Simulation summary

PET-OMat-S+D3(BJ) (machine-learned potential) predicts that AlN (P42/mnm) (at 12 GPa) has a mean κ_lat (T = 300 K) of 236.7 W/(m·K), a κ_ph(300 K) perpendicular to the c axis of 203.2 W/(m·K), a κ_L along the c axis at 300 K of 303.7 W/(m·K) and an isotopically pure lattice thermal conductivity κ_pure at 300 K, averaged over x, y and z of 237.0 W/(m·K). In experiments on AlN (P63mc), the thermal conductivity is 2.5 W/(cm K), or 250 W/(m K) (single crystal, 300 K, grown by sublimation). In experiments on AlN (P63mc) at ambient pressure, the thermal conductivity is 170 W/(m K) (packaging ceramic) and the thermal conductivity is 260 W/(m K) (ceramic, >99.8% purity).

DFT-r2SCAN gives TaV (P63/mmc) an interband part of Im ε(ω) at a photon energy of 3 eV of 20 and an interband part of Im ε(ω) at a photon energy of 5 eV of 13.